crystal & space group & case & theory & remark & result \\
\hline
RaBiO4B & Pnma & - & r²SCAN & - & field gradient Vzz (Ra) -10.6 ×10²¹ V/m²; field gradient's asymmetry (Ra) 0.30; field gradient Vzz (Bi) -94.7 ×10²¹ V/m²; field gradient's asymmetry (Bi) 0.33; quadrupole coupling size (Bi) 967 MHz; highest NQR line (Bi) 160 MHz \\
CrSeI & Pmmn & - & r²SCAN+rVV10 & - & shear modulus 21 GPa; Young's modulus 50 GPa \\
MnCr3Hf2 & R-3m & neutral Cr vacancy, supercell size: 24 atoms & SCAN+rVV10 & - & density of states within about 0.4 eV of the Fermi level 0.909 states/eV per atom \\
Cu2GeTe3(010) (Imm2) deposited on SrSiO3(100) (C2/c), fit 2 & - & - & r²SCAN+rVV10 & this method failed a lab check: work of separation & work of separation 0.556 J/m² \\
Cu9Mg2Ca & R-3m & - & r²SCAN & - & calculated band gap 0.0 eV \\
PdCoO2(0001) (R-3m) deposited on As2Te3(100) (C2/m) & - & - & r²SCAN+rVV10 & this method failed a lab check: work of separation & work of separation 2.78 J/m² \\
Bi4V2O11 & Cm & - & HSE & - & calculated least direct gap 3.75 eV; calculated band gap with spin-orbit coupling 3.35 eV; calculated least direct gap with spin-orbit coupling 3.43 eV \\
ordered Ga0.25Al0.75As & I-42m & neutral As vacancy, supercell size: 32 atoms & MS2 & doubtful: the moment doesn't fit the electron count, so bands are partly filled on this k-mesh & net spin moment of the cell 0.702 μB; largest spin moment on one atom 0.092 μB \\
ZrMgBa2Se5 & Cmc21 & - & r²SCAN+rVV10 shifted to the HSE06 gap & - & refractive index at long wavelengths 2.56; electronic permittivity 6.57; refractive index at 589 nm 2.87; birefringence at long wavelengths 0.174; birefringence at 589 nm 0.251; onset of direct absorption at 1 per μm 1.89 eV \\
Al3BP3As & Pmm2 & - & GFN1-xTB (tight binding) & without LO-TO splitting & highest zone-center phonon 548 cm-1 \\
Ca2Cu2PAs & P-6m2 & +0.8% uniaxial strain along [1-100] & r²SCAN & - & lattice constant a 4.110 Å; lattice constant c 7.901 Å; density 4.522 g/cm³; mean distance to the nearest neighbour 2.595 Å; shortest distance from P to its first shell of neighbours 2.363 Å; longest distance from P to its first shell of neighbours 2.376 Å \\
LiTl2CuSe4 & I-4 & - & r²SCAN+rVV10 & without LO-TO splitting & highest zone-center phonon 373 cm-1 \\
Rh5Mn & Cmmm & - & r²SCAN & metallic, and in good metals electrons carry most of the heat & bulk over shear modulus 1.75; longitudinal sound speed 5.95 km/s; transverse sound speed 3.39 km/s; mean sound speed 3.77 km/s; Debye temperature 468 K; minimum lattice thermal conductivity 1.2 W/(m K) \\
melt-quenched amorphous Si0.34Te0.29Se0.37 & - & - & r²SCAN+rVV10 & a learned potential made the glass & electronic dielectric constant 6.00; static dielectric constant 7.88 \\
SrGeOS2 & P212121 & 600 K & r²SCAN & - & lattice thermal conductivity within one 100 nm grain (a) 1.0 W/(m K); lattice thermal conductivity within one 100 nm grain (b) 0.63 W/(m K); lattice thermal conductivity within one 100 nm grain (c) 0.59 W/(m K) \\
Ti3Si & P42/n & 600 K & r²SCAN & - & median free path (heat carriers) 32 nm; median speed (heat carriers) 3.6 km/s; median lifetime (heat carriers) 8.3 ps \\
tinaksite (K2NaCa2TiSi7O20H) & - & - & r²SCAN & - & electron density of states mass 18 m_e; effective density of conduction states at 300 K 2e+21 per cm³; distance to the next conduction band 0.31 eV; hole mass 23 m_e; hole density of states mass 13 m_e; effective density of valence states at 300 K 1.1e+21 per cm³ \\
ZnRb2SiTe4 & I-42m & - & DFT-LDA & doubtful: it includes the strain energy of another functional's geometry & formation energy -0.6 eV/atom \\
Ir12Ca2Si7 & P-6 & - & r²SCAN & metallic, and in good metals electrons carry most of the heat & bulk over shear modulus 2.50; longitudinal sound speed 5.14 km/s; transverse sound speed 2.63 km/s; mean sound speed 2.94 km/s; Debye temperature 356 K; minimum lattice thermal conductivity 0.96 W/(m K) \\
Ga2Bi2Rb2O7 & P-3m1 & - & HSE & - & calculated least direct gap 4.67 eV; calculated band gap with spin-orbit coupling 4.47 eV; calculated least direct gap with spin-orbit coupling 4.60 eV \\
GaAs/In0.25Al0.25Ga0.5As0.0625P0.9375 on GaAs(001) & - & - & HSE06 + spin-orbit coupling & - & electron barrier from the first layer into the second 0.183 eV; hole barrier from the first layer into the second 0.507 eV; calculated first layer's gap 1.30 eV; calculated second layer's gap 1.99 eV \\
AlCa2 & Pnma & - & r²SCAN & - & interband ε2 (3 eV) 5.0; interband ε2 (5 eV) 3.6 \\
Tl2NpO4 & I4/mmm & - & r²SCAN+U & - & electrons per atom (filled shells, Np 5f) 3.6; band centre from the valence band top (filled shells, Np 5f) -1.80 eV; electrons per atom (filled shells, O 2p) 4.5; band centre from the valence band top (filled shells, O 2p) -2.54 eV \\
ZrB2/Ga2AsP(001) interface & - & - & r²SCAN & - & interface energy 1.37 J/m² \\
Cmcm TiSi2(021) on F-43m SiGe(110) & - & - & r²SCAN+rVV10 with HSE06 band edges & this method failed a lab check: a barrier's change between two metals on one substrate & electron barrier 0.606 eV; hole barrier 0.402 eV \\
InGa3P3Bi & R3m & - & MACE-MPA-0 (machine-learned potential) & - & volume 24 Å³/atom \\
Cd2HgMgS4 & Pmn21 & - & HSE & - & calculated band gap 2.3 eV \\
Pa2S5 & C2/c & - & r²SCAN + spin-orbit coupling & - & valence spin splitting 0.00 meV; valence spin splitting coefficient α 0.00 eV Å; conduction spin splitting 0.00 meV; conduction spin splitting coefficient α 0.00 eV Å \\
Sr3SiO5(101) (P4/ncc)/SnO2(110) (P42/mnm) heterostructure & - & - & r²SCAN+rVV10 with HSE06 band edges & - & valence offset (film less substrate) 1.36 eV; conduction offset (film less substrate) 4.12 eV \\
Zr6Rh5Zn & Immm & - & r²SCAN & - & mean Bader charge (Zr) 1.52 e; mean Bader charge (Rh) -1.70 e; mean Bader charge (Zn) -0.61 e \\
SnZn2Ag5 & Immm & - & r²SCAN & - & colour CIELAB (L*) 91; colour CIELAB (a*) 0.00; colour CIELAB (b*) 3; colour CIELAB (C*) 3 \\
MnScInF6 & P312 & - & r²SCAN+U & - & bulk modulus 33 GPa \\